r2SCAN gives stannite Cu2MnSnSe4 in I-42m a mean phonon frequency (Cu) of 114 cm-1, a mean phonon frequency (Mn) of 157 cm-1, a mean phonon frequency (Sn) of 135 cm-1 and a mean phonon frequency (Se) of 150 cm-1.